DFT results

[bond-order (force field)] Cd2ZnTe3 (space group I-4m2, No. 119): unit cell volume (Z = 2) = 380.7 Å³
[r2SCAN] AmTaO2N (space group Ama2): unit cell volume = 515.6 Å³, number of atoms in the cell = 40
[SevenNet-0 (machine-learned potential)] In2Sn (space group C2/m, No. 12): unit cell volume (12 atoms) = 333.1 Å³
[HSE06] HfTaCr4 (space group F-43m): unit cell volume = 334.3 Å³, number of formula units Z = 4